Simulation summary

We ran r²SCAN on Sn5Au3Ba2 in C2/c and found that its energy above hull is 0.0 meV/atom, its cohesive energy is 3.67 eV/atom, its states at Fermi level is 0.26 per eV per atom, its unenhanced Sommerfeld coefficient is 6.2 mJ/(mol K²), its density is 8.85 g/cm³ and its formation energy with spin-orbit coupling is -0.609 eV/atom. We ran r2SCAN+rVV10 on amorphous Ti0.71Al0.29Ox (remark: a learned potential made the glass) and found that its vibrational entropy at 300 K is 1.91 k_B per atom and its zero-point energy is 79.2 meV/atom. We ran r²SCAN on PtPd2Te4 in C2/m and found that its energy above hull is 88 meV/atom, its cohesive energy is 3.59 eV/atom, its states at Fermi level is 0.47 per eV per atom, its unenhanced Sommerfeld coefficient is 7.70 mJ/(mol K²), its density is 9.24 g/cm³ and its formation energy with spin-orbit coupling is -0.292 eV/atom. When ZnMn6GeN2 in P4/mmm is calculated with r2SCAN, harmonic, the vibrational entropy at 298 K by r2SCAN is 280 J/(mol K), the highest phonon at Γ without the LO shift by r2SCAN is 646 cm⁻¹, the most imaginary phonon (negative, or 0 if there is none) by r2SCAN is 0 cm⁻¹, the lowest optical phonon at Γ (negative if imaginary) by r2SCAN is 113 cm⁻¹, the mean phonon frequency by r2SCAN is 244 cm⁻¹ and the zero-point energy by r2SCAN is 45.3 meV per atom. We ran PBEsol+DMFT on HfRu2Ge2 in I4/mmm and found that its electronic heat capacity coefficient γ is 4.055 mJ/(mol K²). When WTa in P4/nmm is calculated with PET-OMAD-S (machine-learned potential), the lowest optical phonon at the zone centre (negative if imaginary) is 113.5 cm⁻¹, the mean linear thermal expansion coefficient at 300 K is 5.674 10⁻⁶/K, the mean Grüneisen parameter at 300 K is 1.611, the heat capacity at constant pressure at 300 K is 48.32 J/(mol K) and the entropy at 298.15 K is 72.16 J/(mol K). We ran r²SCAN on Zn2RhNi2 in C2/m and found that its energy above hull is 117 meV/atom, its cohesive energy is 3.72 eV/atom, its states at Fermi level is 0.71 per eV per atom, its unenhanced Sommerfeld coefficient is 8.35 mJ/(mol K²) and its density is 9.59 g/cm³. We ran PBEsol+DMFT on Mg6Mo in Fm-3m and found that its electronic heat capacity coefficient γ is 18.109 mJ/(mol K²). We ran r2SCAN+rVV10 on PuGdSe2 in R-3m and found that its energy above hull is 0.0 meV/atom, its cohesive energy is 5.36 eV/atom, its states at Fermi level is 0.96 per eV per atom, its unenhanced Sommerfeld coefficient is 9.08 mJ/(mol K²), its density is 9.37 g/cm³ and its formation energy with spin-orbit coupling is -1.973 eV/atom. We ran r²SCAN on RhCaAs in I4/mmm and found that its energy above hull is 23 meV/atom, its cohesive energy is 4.45 eV/atom, its states at Fermi level is 0.56 per eV per atom, its unenhanced Sommerfeld coefficient is 3.93 mJ/(mol K²) and its density is 6.16 g/cm³. We ran r²SCAN on L12 YPd3 in Pm-3m and found that its isochoric heat capacity (50 K) is 39.2 J/(mol K), its isochoric heat capacity (100 K) is 75.6 J/(mol K), its isochoric heat capacity (200 K) is 92.8 J/(mol K), its isochoric heat capacity (298 K) is 96.4 J/(mol K), its isochoric heat capacity (600 K) is 98.8 J/(mol K) and its isochoric heat capacity (1000 K) is 99.6 J/(mol K). When AgTi3S6 in P-31c is calculated with r²SCAN, the energy above hull is 1 meV/atom, the cohesive energy is 4.82 eV/atom, the states at Fermi level is 0.41 per eV per atom, the unenhanced Sommerfeld coefficient is 9.7 mJ/(mol K²) and the density is 3.76 g/cm³. We ran r2SCAN+rVV10 on SnLaTe in I4/mmm and found that its energy above hull is 54 meV/atom, its cohesive energy is 4.66 eV/atom, its states at Fermi level is 0.60 per eV per atom, its unenhanced Sommerfeld coefficient is 4.23 mJ/(mol K²), its density is 6.78 g/cm³ and its formation energy with spin-orbit coupling is -1.267 eV/atom. We ran r²SCAN on InAuBa4 in C2/c and found that its energy above hull is 55 meV/atom, its cohesive energy is 2.78 eV/atom, its states at Fermi level is 0.91 per eV per atom, its unenhanced Sommerfeld coefficient is 12.84 mJ/(mol K²), its density is 5.24 g/cm³ and its formation energy with spin-orbit coupling is -0.457 eV/atom. We ran PBEsol+DMFT on Cu3CoW4Nb4Ti4 in P-43m and found that its electronic heat capacity coefficient γ is 52.05 mJ/(mol K²). When quaternary Heusler SnNiCoMn in F-43m is calculated with PBEsol, quasi-harmonic to first order, at constant pressure, with the electrons' part, if any, the heat capacity at constant pressure at 300 K by PBEsol is 97.6 J/(mol K). When Ga2NiCoIr2Hf2 in P-4m2 is calculated with PBEsol+DMFT, the electronic heat capacity coefficient γ is 24.696 mJ/(mol K²). We ran r²SCAN on Pd12Mn3Nb in P4/mmm and found that its energy above hull is 10 meV/atom, its cohesive energy is 4.48 eV/atom, its states at Fermi level is 0.55 per eV per atom, its unenhanced Sommerfeld coefficient is 20.6 mJ/(mol K²) and its density is 10.64 g/cm³. We ran r²SCAN on LaRu3Ga2 in P6/mmm and found that its energy above hull is 59 meV/atom, its cohesive energy is 5.12 eV/atom, its states at Fermi level is 0.70 per eV per atom, its unenhanced Sommerfeld coefficient is 9.96 mJ/(mol K²) and its density is 9.12 g/cm³. We ran r²SCAN on Ag2NiBa6 in P21/c and found that its energy above hull is 27 meV/atom, its cohesive energy is 2.61 eV/atom, its states at Fermi level is 0.75 per eV per atom, its unenhanced Sommerfeld coefficient is 16.02 mJ/(mol K²) and its density is 4.57 g/cm³. When Al2NiSc in Cmcm is calculated with PET-OMAD-S (machine-learned potential), the lowest optical phonon at the zone centre (negative if imaginary) is 154.2 cm⁻¹, the mean linear thermal expansion coefficient at 300 K is 9.512 10⁻⁶/K, the mean Grüneisen parameter at 300 K is 1.228, the heat capacity at constant pressure at 300 K is 90.56 J/(mol K) and the entropy at 298.15 K is 101.36 J/(mol K). When LaPd2Au2Ag in Imm2 is calculated with PBEsol+DMFT, the electronic heat capacity coefficient γ is 3.018 mJ/(mol K²). When La4As3S in Cmmm (element: S) is calculated with r2SCAN, harmonic, the ratio of the lowest phonon gap's upper edge to its lower (1 if there is no gap) by r2SCAN is 1.07, the zero-point energy by r2SCAN is 24.6 meV per atom, the vibrational entropy at 298 K by r2SCAN is 304.8 J/(mol K), the mean frequency of S's vibrations by r2SCAN is 193 cm⁻¹, the mean force constant of S by r2SCAN is 71 N/m and the root-mean-square displacement of S along one axis at 0 K by r2SCAN is 0.0535 Å. We ran r2SCAN+U on Cu2NiGeO4 in Fmm2 and found that its energy above hull is 217 meV/atom, its states at Fermi level is 0.13 per eV per atom, its unenhanced Sommerfeld coefficient is 2.40 mJ/(mol K²) and its density is 5.78 g/cm³. We ran r²SCAN on La2InSn in Imma and found that its energy above hull is 63 meV/atom, its cohesive energy is 4.14 eV/atom, its states at Fermi level is 0.59 per eV per atom, its unenhanced Sommerfeld coefficient is 5.60 mJ/(mol K²), its density is 7.03 g/cm³ and its formation energy with spin-orbit coupling is -0.767 eV/atom. We ran PBEsol+DMFT on Cu5CoAl4 in P4/mmm and found that its electronic heat capacity coefficient γ is 14.40 mJ/(mol K²). When HfCa6O8 in Fm-3m is calculated with r2SCAN, quasi-harmonic to first order, at constant pressure, with the electrons' part, if any, the heat capacity at constant pressure at 300 K by r2SCAN is 314 J/(mol K). We ran r²SCAN on Zn3Ti3C in Fd-3m and found that its energy above hull is 0.0 meV/atom, its cohesive energy is 4.25 eV/atom, its states at Fermi level is 0.52 per eV per atom, its unenhanced Sommerfeld coefficient is 8.61 mJ/(mol K²) and its density is 6.15 g/cm³. When In9Pt4Mg11 in Cmmm is calculated with r²SCAN, the energy above hull is 48 meV/atom, the cohesive energy is 3.05 eV/atom, the states at Fermi level is 0.31 per eV per atom, the unenhanced Sommerfeld coefficient is 17.5 mJ/(mol K²), the density is 7.03 g/cm³ and the formation energy with spin-orbit coupling is -0.404 eV/atom. When CuNi3Se6 in R3 is calculated with r²SCAN, the energy above hull is 92 meV/atom, the cohesive energy is 3.54 eV/atom, the states at Fermi level is 0.50 per eV per atom, the unenhanced Sommerfeld coefficient is 11.7 mJ/(mol K²) and the density is 6.70 g/cm³. We ran PBEsol+DMFT on SnNi2Au in P4/mmm and found that its electronic heat capacity coefficient γ is 6.044 mJ/(mol K²). We ran r²SCAN on Sn2AuZr6 in P-62m and found that its energy above hull is 23 meV/atom, its cohesive energy is 5.41 eV/atom, its states at Fermi level is 0.74 per eV per atom, its unenhanced Sommerfeld coefficient is 15.75 mJ/(mol K²), its density is 8.07 g/cm³ and its formation energy with spin-orbit coupling is -0.533 eV/atom.